DFT results

| compound | space group | system | theory | result | experiment |
|---|---|---|---|---|---|
| La₂Pd₂Au | Cmmm, no. 65 | - | DFT (r2SCAN) | width of hyperbolic range 0.00 eV; mean interband ε2 from 800 to 2500 nm 26 | - |
| Sr₂MgAu₃As₄ | P4̄m2, no. 115 | - | DFT (r2SCAN) | interband ε2 (0.5 eV) 18; interband ε2 (0.75 eV) 13; interband ε2 (1 eV) 5.9; interband ε2 (1.25 eV) 7.1; interband ε2 (1.5 eV) 9.2; interband ε2 (2 eV) 12 | - |
| beta-Mo₂N | - | (110) face, outermost layer Mo₂N, subsurface Mo₂N | DFT (r2SCAN) | surface energy 2.78 J/m2 | - |
| RbAu₅ | P6/mmm, no. 191 | - | DFT (r2SCAN) | elastic constant (C11) 102 GPa; elastic constant (C12) 57.7 GPa; elastic constant (C13) 85.6 GPa; elastic constant (C33) 175 GPa; elastic constant (C44) 35.0 GPa | - |
| Sc₂InGa₃N₆ | Pm, no. 6 | - | evGW0@r2SCAN | calculated band gap 1.35 eV | - |
| V₃Mo₅ | Im3̄m, no. 229 | - | SevenNet-l3i5 (machine-learned potential) | longitudinal speed of sound in a polycrystal 5.913 km/s; transverse speed of sound in a polycrystal 2.317 km/s; elastic Debye temperature 317.2 K | - |
| ScCo₃C | Pm3̄m, no. 221 | - | DFT (r2SCAN) | volume 11.3 Å³/atom | - |
| PbTiO₃ | P2₁/m, no. 11 | - | DFT (r2SCAN) | mean electronic relative permittivity 5.017; long-wavelength refractive index (mean over directions) 2.240 | PbTiO3 (P4mm): electronic permittivity 7 (300 K), refractive index 2.6977 (at 589 nm) |
| wolframite-type MgWO₄ | - | - | r2SCANh | static permittivity 13.1 | static permittivity 18 (298 K, component eps11, 5-500 kHz) |
| Zr₅Sn₃Ge | P6₃/mcm, no. 193 | - | DFT (r2SCAN) | interband ε2 (3 eV) 15; interband ε2 (5 eV) 11 | - |
| Cu₄AuSi | Imma, no. 74 | - | DFT (r2SCAN) | colour CIELAB (L*) 86; colour CIELAB (a*) 2; colour CIELAB (b*) 7; colour CIELAB (C*) 7 | - |
| Mg₅In | Cmmm, no. 65 | - | DFT (r2SCAN) | electrons per atom (filled shells, In 5s) 1.7; band centre from the Fermi level (filled shells, In 5s) -5.64 eV; electrons per atom (filled shells, In 5p) 3.7; band centre from the Fermi level (filled shells, In 5p) -2.53 eV | - |
| Mn₃Co | P4/mmm, no. 123 | - | DFT (r2SCAN) | resistivity times mean free path along worst axis 12.8 ×10⁻¹⁶ Ω m²; spin polarisation of current 28 % | - |
| LiLa₂HO₃ | Immm, no. 71 | - | DFT (r2SCAN) | static permittivity 32.8 | - |
| SrRhSi₆ | P4/mmm, no. 123 | constrained to the SrRhAl₆ lattice | hybrid DFT (HSE06) | calculated band gap 0.00 eV | - |
| Rb₂InBiBr₆ | R3, no. 146 | point defect Sr(Rb) (site 1 of 2), 1 in every 6 substituted | DFT (PBEsol) | substitution energy -0.23 eV | - |
| CsK3H4 | I4/mmm | - | DFT (PBEsol) | static permittivity 12.1 | - |
| Pt₂AlSn | P2₁/m, no. 11 | - | DFT (r2SCAN) | permittivity at 633 nm (ε1) -6.4; permittivity at 633 nm (ε2) 13 | - |
| Cs₂IrBrCl₅ | I4mm, no. 107 | - | r2SCAN+rVV10 shifted to the HSE06 gap | refractive index at 589 nm (across c) 1.91; refractive index at 589 nm (along c) 2.10 | - |
| C₁₂H₁₆Cl₄N₂O₆Pd | P1̄, no. 2 | - | r2SCAN+rVV10 | elastic constant (C24) 2.1 GPa; elastic constant (C25) 6.0 GPa; elastic constant (C26) -3.9 GPa; elastic constant (C34) -0.9 GPa; elastic constant (C35) 1.2 GPa; elastic constant (C36) -3.0 GPa | - |
| K2SeS5 | P1 | - | r2SCAN + SOC | valence spin splitting 0.00 meV; valence spin splitting coefficient α 0.06 eV Å; conduction spin splitting 71 meV | - |
| GeSe2 | Ibam | electrons | r2SCAN + SOC | highest power factor over relaxation time (300 K) 2.9 ×10¹⁰ W/(m K² s); highest power factor over relaxation time (600 K) 7.7 ×10¹⁰ W/(m K² s); highest power factor over relaxation time (900 K) 20 ×10¹⁰ W/(m K² s) | - |
| Sn(101) on a NbAs(001) substrate, coincidence cell 4 | - | - | r2SCAN+rVV10 | shortest distance across 2.87 Å | - |
| RbTaO₃ | R3̄, no. 148 | - | hybrid DFT (HSE06) | energy of formation -2.69 eV/atom | - |
| EuTiO3 | Pm-3m | - | r2SCAN0 | lattice constant a 3.881 Å | a = 3.897 Å (perovskite, cubic or pseudocubic cell) |
| YB | R3̄m, no. 166 | - | r2SCAN+rVV10 | shear modulus 31 GPa; Young's modulus 83 GPa | - |
| Ba₃Al₃N₅ | C2/c, no. 15 | - | hybrid DFT (HSE06) | calculated band gap 2.93 eV | - |
| Ag₄HfTe₄ | I4̄2m, no. 121 | evaluated at temperature T = 300 K | r2SCAN+rVV10 | lattice thermal conductivity (a) 0.92 W/(m K); lattice thermal conductivity (b) 0.92 W/(m K); lattice thermal conductivity (c) 0.55 W/(m K) | - |
| AuScAs₂O₇ | C2, no. 5 | - | DFT (r2SCAN) | shear modulus 40.4 GPa; Young's modulus 106 GPa; Poisson ratio 0.31; density 5.72 g/cm³; hydrostatic bulk modulus 90.6 GPa; universal anisotropy index 1.2 | - |
| AsGaO₂S | P4mm, no. 99 | - | HSE06+D3 | density 4.969 g/cm³; mean distance to the nearest neighbour 2.038 Å; lattice constant a 3.577 Å; lattice constant c 5.452 Å; mean distance from the As site to its 4 nearest neighbours 2.120 Å | - |
| TaSi4C5 | P3m1 | - | DFT (PBEsol) | volume 11.1 Å³/atom | - |
| Ba₂Ag₂Sn | C2/c, no. 15 | - | DFT (r2SCAN) | elastic constant (C44) 21.1 GPa; elastic constant (C55) 19.7 GPa; elastic constant (C66) 13.0 GPa; elastic constant (C15) -1.4 GPa; elastic constant (C25) 3.7 GPa; elastic constant (C35) -1.0 GPa | - |